Computed values

## intermetallic Cu3Al (P4/mmm)
r2SCAN meta-GGA results
states at the Fermi level per eV per atom of its element (Cu 3d): 0.090
states at the Fermi level per eV per atom of its element (Al 3p): 0.30

## intermetallic PdAuZn (Cm)
r2SCAN meta-GGA results
states at the Fermi level per eV per atom of its element (Pd 4d): 0.14
states at the Fermi level per eV per atom of its element (Au 5d): 0.058
states at the Fermi level per eV per atom of its element (Zn 3d): 0.005

## La3CuAl4 (Pmmn)
r2SCAN meta-GGA results
states at the Fermi level per eV per atom of its element (La 5d): 0.93
states at the Fermi level per eV per atom of its element (La 4f): 0.078
states at the Fermi level per eV per atom of its element (Cu 3d): 0.095
states at the Fermi level per eV per atom of its element (Al 3p): 0.37

## intermetallic MgAg4Zn4 (I4/mmm)
r2SCAN meta-GGA results
states at the Fermi level per eV per atom of its element (Ag 4d): 0.028
states at the Fermi level per eV per atom of its element (Zn 3d): 0.005

## SrHfRh (P4/nmm)
r2SCAN meta-GGA results
states at the Fermi level per eV per atom of its element (Sr 4d): 0.61
states at the Fermi level per eV per atom of its element (Hf 5d): 1.28
states at the Fermi level per eV per atom of its element (Rh 4d): 0.28

## intermetallic La3Sn4Bi (I4/mcm)
r2SCAN meta-GGA results
states at the Fermi level per eV per atom of its element (La 5d): 0.77
states at the Fermi level per eV per atom of its element (La 4f): 0.15
states at the Fermi level per eV per atom of its element (Sn 5s): 0.052
states at the Fermi level per eV per atom of its element (Sn 5p): 0.35
states at the Fermi level per eV per atom of its element (Bi 6s): 0.016
states at the Fermi level per eV per atom of its element (Bi 6p): 0.30

## intermetallic Sr2InSn (P4/mmm)
r2SCAN meta-GGA results
states at the Fermi level per eV per atom of its element (Sr 4d): 0.30
states at the Fermi level per eV per atom of its element (In 5s): 0.042
states at the Fermi level per eV per atom of its element (In 5p): 0.57
states at the Fermi level per eV per atom of its element (Sn 5s): 0.035
states at the Fermi level per eV per atom of its element (Sn 5p): 0.43

## intermetallic TiTa2Al2 (P4/mbm)
r2SCAN meta-GGA results
states at the Fermi level per eV per atom of its element (Ti 3d): 0.87
states at the Fermi level per eV per atom of its element (Ta 5d): 0.80
states at the Fermi level per eV per atom of its element (Al 3p): 0.073

## intermetallic Li5Tl2 (R-3m)
r2SCAN meta-GGA results
states at the Fermi level per eV per atom of its element (Tl 6s): 0.044
states at the Fermi level per eV per atom of its element (Tl 6p): 0.92

## intermetallic NiPd2Zn5 (I4/mmm)
r2SCAN meta-GGA results
states at the Fermi level per eV per atom of its element (Ni 3d): 0.63
states at the Fermi level per eV per atom of its element (Pd 4d): 0.24
states at the Fermi level per eV per atom of its element (Zn 3d): 0.008

## Zr2PtAl2 (P4/mbm)
r2SCAN meta-GGA results
states at the Fermi level per eV per atom of its element (Zr 4d): 0.48
states at the Fermi level per eV per atom of its element (Pt 5d): 0.081
states at the Fermi level per eV per atom of its element (Al 3p): 0.21

## Sc4MgAg5 (P4/mmm)
r2SCAN meta-GGA results
states at the Fermi level per eV per atom of its element (Sc 3d): 1.01
states at the Fermi level per eV per atom of its element (Ag 4d): 0.064

## strontium silver indium selenide (SrAg2InSe4) (I-42m)
r2SCAN+rVV10 results
states at the Fermi level per eV per atom of its element (Ag 4d): 0.21
states at the Fermi level per eV per atom of its element (Sr 4d): 0.040
states at the Fermi level per eV per atom of its element (In 5s): 0.009
states at the Fermi level per eV per atom of its element (In 5p): 0.040
states at the Fermi level per eV per atom of its element (Se 4p): 0.32

## strontium rhodium arsenide (SrRh6As4) (P-6m2)
r2SCAN meta-GGA results
states at the Fermi level per eV per atom of its element (Sr 4d): 0.19
states at the Fermi level per eV per atom of its element (Rh 4d): 0.61
states at the Fermi level per eV per atom of its element (As 4s): 0.025
states at the Fermi level per eV per atom of its element (As 4p): 0.27

## zirconium palladium antimonide (Zr3Pd4Sb4) (Pm)
r2SCAN meta-GGA results
states at the Fermi level per eV per atom of its element (Zr 4d): 0.40
states at the Fermi level per eV per atom of its element (Pd 4d): 0.096
states at the Fermi level per eV per atom of its element (Sb 5s): 0.008
states at the Fermi level per eV per atom of its element (Sb 5p): 0.10

## intermetallic ScPd2Ag (P4/mmm)
r2SCAN meta-GGA results
states at the Fermi level per eV per atom of its element (Sc 3d): 0.16
states at the Fermi level per eV per atom of its element (Pd 4d): 0.051
states at the Fermi level per eV per atom of its element (Ag 4d): 0.031

## intermetallic Hf3Pd12Ga (P4/mmm)
r2SCAN meta-GGA results
states at the Fermi level per eV per atom of its element (Hf 5d): 0.18
states at the Fermi level per eV per atom of its element (Pd 4d): 0.043
states at the Fermi level per eV per atom of its element (Ga 4s): 0.031
states at the Fermi level per eV per atom of its element (Ga 4p): 0.17

## ordered YNi2As0.5P1.5 (P-4m2)
r2SCAN meta-GGA results
states at the Fermi level per eV per atom of its element (Y 4d): 0.31
states at the Fermi level per eV per atom of its element (Ni 3d): 0.41
states at the Fermi level per eV per atom of its element (As 4s): 0.023
states at the Fermi level per eV per atom of its element (As 4p): 0.16
states at the Fermi level per eV per atom of its element (P 3p): 0.23

## HfNi2Pd2Sb4Zr2 (Pm)
r2SCAN meta-GGA results
states at the Fermi level per eV per atom of its element (Hf 5d): 0.32
states at the Fermi level per eV per atom of its element (Zr 4d): 0.58
states at the Fermi level per eV per atom of its element (Ni 3d): 0.29
states at the Fermi level per eV per atom of its element (Pd 4d): 0.12
states at the Fermi level per eV per atom of its element (Sb 5s): 0.012
states at the Fermi level per eV per atom of its element (Sb 5p): 0.12

## Ti2Zn2GaAl (P-6m2)
r2SCAN meta-GGA results
states at the Fermi level per eV per atom of its element (Ti 3d): 0.85
states at the Fermi level per eV per atom of its element (Zn 3d): 0.013
states at the Fermi level per eV per atom of its element (Ga 4s): 0.005
states at the Fermi level per eV per atom of its element (Ga 4p): 0.069
states at the Fermi level per eV per atom of its element (Al 3p): 0.094

## FPRuSr (P4/nmm)
r2SCAN meta-GGA results
states at the Fermi level per eV per atom of its element (Sr 4d): 0.11
states at the Fermi level per eV per atom of its element (Ru 4d): 0.54
states at the Fermi level per eV per atom of its element (P 3p): 0.20
states at the Fermi level per eV per atom of its element (F 2p): 0.007

## intermetallic V5Mn4Rh (P4/mmm)
r2SCAN meta-GGA results
states at the Fermi level per eV per atom of its element (V 3d): 0.62
states at the Fermi level per eV per atom of its element (Mn 3d): 0.36
states at the Fermi level per eV per atom of its element (Rh 4d): 0.43

## B2CNi2Tm (I4/mmm)
r2SCAN meta-GGA results
states at the Fermi level per eV per atom of its element (Tm 5d): 0.54
states at the Fermi level per eV per atom of its element (Ni 3d): 0.80
states at the Fermi level per eV per atom of its element (B 2p): 0.27
states at the Fermi level per eV per atom of its element (C 2p): 0.12

## intermetallic Pd12Cu3Ag (P4/mmm)
r2SCAN meta-GGA results
states at the Fermi level per eV per atom of its element (Pd 4d): 1.34
states at the Fermi level per eV per atom of its element (Cu 3d): 0.14
states at the Fermi level per eV per atom of its element (Ag 4d): 0.065

## polarite (BiPbPd2)
r2SCAN meta-GGA results
states at the Fermi level per eV per atom of its element (Pd 4d): 0.21
states at the Fermi level per eV per atom of its element (Pb 6s): 0.055
states at the Fermi level per eV per atom of its element (Pb 6p): 0.37
states at the Fermi level per eV per atom of its element (Bi 6s): 0.054
states at the Fermi level per eV per atom of its element (Bi 6p): 0.44

## intermetallic Mg13Co (C2/m)
r2SCAN meta-GGA results
states at the Fermi level per eV per atom of its element (Co 3d): 1.00

## MgCu6In (Amm2)
r2SCAN meta-GGA results
states at the Fermi level per eV per atom of its element (Cu 3d): 0.086
states at the Fermi level per eV per atom of its element (In 5s): 0.097
states at the Fermi level per eV per atom of its element (In 5p): 0.39

## intermetallic Li3Pd4Ga2 (P-3m1)
r2SCAN meta-GGA results
states at the Fermi level per eV per atom of its element (Pd 4d): 0.16
states at the Fermi level per eV per atom of its element (Ga 4s): 0.069
states at the Fermi level per eV per atom of its element (Ga 4p): 0.47

## calcium zinc germanide (CaZn2Ge2) (P4/nmm)
r2SCAN meta-GGA results
states at the Fermi level per eV per atom of its element (Ca 3d): 0.13
states at the Fermi level per eV per atom of its element (Zn 3d): 0.012
states at the Fermi level per eV per atom of its element (Ge 4s): 0.040
states at the Fermi level per eV per atom of its element (Ge 4p): 0.33

## Ni5Al (Cmmm)
r2SCAN meta-GGA results
states at the Fermi level per eV per atom of its element (Ni 3d): 0.68
states at the Fermi level per eV per atom of its element (Al 3p): 0.15

## lanthanum cobalt copper germanide (La2Co3CuGe4) (P-4m2)
r2SCAN meta-GGA results
states at the Fermi level per eV per atom of its element (La 5d): 0.47
states at the Fermi level per eV per atom of its element (La 4f): 0.076
states at the Fermi level per eV per atom of its element (Co 3d): 0.78
states at the Fermi level per eV per atom of its element (Cu 3d): 0.11
states at the Fermi level per eV per atom of its element (Ge 4s): 0.027
states at the Fermi level per eV per atom of its element (Ge 4p): 0.23

## lanthanum germanide (La3Ge) (Pnma)
r2SCAN meta-GGA results
states at the Fermi level per eV per atom of its element (La 5d): 0.60
states at the Fermi level per eV per atom of its element (La 4f): 0.054
states at the Fermi level per eV per atom of its element (Ge 4s): 0.015
states at the Fermi level per eV per atom of its element (Ge 4p): 0.11